DFT results

* tetragonal LaNbO4, fluorine substitutional on oxygen: r²SCAN with HSE06 band edges (+/0) level relative to the valence band maximum 4.28 eV, (+/0) level's depth below the conduction band minimum 1.49 eV
* Ba4Sn2SeS7 in P1: MACE-MPA-0+D3(BJ) (machine-learned potential) formation energy -1.5 eV/atom